Simulation summary

1. Ir<sub>12</sub>Ca<sub>2</sub>P<sub>7</sub> (P-3, trigonal): r2SCAN Ir–P nearest-neighbor distance 2.29 Å, Ca–P nearest-neighbor distance 2.97 Å
2. WTiO<sub>4</sub> (P2/m, monoclinic): r²SCAN+U formation energy per atom -2.63 eV atom⁻¹
3. ScGdCCl<sub>2</sub> (P3m1, trigonal): r²SCAN+rVV10 site-averaged Gd spin moment (incl. induced contributions) 7 μB
4. Rh<sub>3</sub>HfSc<sub>2</sub> (Cmmm, orthorhombic): r2SCAN imaginary dielectric function ε<sub>2</sub> (interband only) at 0.5 eV 53, imaginary dielectric function ε<sub>2</sub> (interband only) at 0.75 eV 22, imaginary dielectric function ε<sub>2</sub> (interband only) at 1 eV 15, imaginary dielectric function ε<sub>2</sub> (interband only) at 1.25 eV 15, imaginary dielectric function ε<sub>2</sub> (interband only) at 1.5 eV 14, imaginary dielectric function ε<sub>2</sub> (interband only) at 2 eV 9.9
5. Al<sub>6</sub>Ni<sub>5</sub>Pt (Cmmm, orthorhombic), (010) facet, 6.2 Å film: PBEsol WF 4.77 eV
6. In<sub>2</sub>Pt<sub>3</sub>Zr<sub>2</sub> (R-3m, rhombohedral): SevenNet-l3i5 (machine-learned potential) lowest ω<sub>opt</sub>(Γ) (< 0 if imaginary) 32.78 cm⁻¹
7. GaAg<sub>2</sub>BSe<sub>4</sub> (I-4, tetragonal): r²SCAN+SOC electrical conductivity per relaxation time σ/τ of the undoped material at 900 K 0.0029 ×10¹⁸ per Ω m s
8. CuCsPSe<sub>3</sub> (P2<sub>1</sub>/c, monoclinic): r²SCAN+rVV10 VB1–VB2 splitting 0.04 eV
9. TiZrN<sub>2</sub> (R-3m, rhombohedral): phonons alone in PBEsol, at 300 K electronic mean free path ℓ at room temperature 4.6 nm
10. CuNiV<sub>2</sub> (Ama2, orthorhombic): r2SCAN calculated bandgap energy 0.00 eV
11. interface between Ag(111) and MgTiO<sub>3</sub>(0001) (ilmenite type): r²SCAN+rVV10 with HSE06 band edges n-type SBH 2.48 eV
12. CaC<sub>2</sub>O<sub>4</sub> (Pmna, orthorhombic): r2SCAN c<sub>V</sub>(298 K) 0.832 J g⁻¹ K⁻¹
13. BiY<sub>4</sub>Se<sub>3</sub> (Pm-3m, cubic): r²SCAN+rVV10 E<sub>p</sub>,mid/E<sub>p</sub>,max of the three principal plasma energies 1, fraction of incident solar radiation absorbed by a flat surface 47 %, visible light transmission (VLT) at 200 nm film thickness 2 %, plasmonic FOM (−Re ε/Im ε) at 555 nm 0.00, reflectance at 555 nm 14 %, reflectivity difference ΔR between polarisations at λ = 555 nm 0 points
14. Y3Ru2Pb (P4/mmm): WC density of electronic states g(E) within roughly 0.2 eV on either side of the Fermi level 0.606 states/eV per atom
15. RuBaTl<sub>2</sub>F<sub>8</sub> (P2/m, monoclinic): r2SCAN number of 4d electrons per ruthenium atom in filled states 5.6, barycentre of the filled part of the Ru 4d band referenced to the valence band edge E<sub>v</sub> -3.80 eV, number of 2p electrons per fluorine atom in filled states 5.6, barycentre of the filled part of the F 2p band referenced to the valence band edge E<sub>v</sub> -4.27 eV
16. orthorhombic LaYO<sub>3</sub>(100) covered by fcc Ni(110): r²SCAN+rVV10 smallest cross-interface atomic separation 1.92 Å, interface dipole 1.43 eV
17. W2SSe3 (P3m1): r²SCAN+rVV10 highest zone-center phonon frequency of the computed cell 417.8 cm⁻¹
18. Ta4RhFe3 (P4/mmm), +2.25% shear strain between [100] and [001]: CHGNet 0.3.0 (machine-learned potential) elastic strain energy 0.675 meV/atom, stress in shear 0.711 GPa
19. Cs2AlCl5 (P4/mmm): DSH calculated direct gap E<sub>g</sub>,dir 7.684 eV
20. SnRbIO<sub>6</sub> (P6<sub>3</sub>22, hexagonal): r2SCAN formation energy per atom -1.15 eV atom⁻¹
21. ZnGeP<sub>2</sub> (Pna2<sub>1</sub>, orthorhombic): HSE06 calculated minimum vertical gap between the valence and conduction bands 1.98 eV, crystallographic density D<sub>x</sub> 4.12 g/cm³, decomposition energy ΔE<sub>d</sub> (compound minus competing phases) 9 meV/atom [lab value: ZnGeP2 (chalcopyrite, I-42d): density = 4.152 g/cm³ (X-ray); ZnGeP2 (phase not stated): smallest direct gap = 2.46 eV (120 K, thermoreflectance)]
22. InCdLiSe<sub>3</sub> (Cm, monoclinic): r²SCAN+rVV10 E above hull 9 meV/atom, energy of cohesion 3.20 eV atom⁻¹, crystallographic density D<sub>x</sub> 4.90 g/cm³
23. BiK<sub>3</sub>O<sub>4</sub> (P2/c, monoclinic): r2SCAN crystallographic density D<sub>x</sub> 4.69 g/cm³, decomposition energy ΔE<sub>d</sub> (compound minus competing phases) -43 meV/atom, energy of cohesion 3.45 eV atom⁻¹
24. MoNbSeTe<sub>3</sub> (P3m1, trigonal): PBEsol+DMFT largest persistent d-electron local moment in the paramagnet 0.291 μB, maximum short-time (τ = 0) d-shell moment 1.789 μB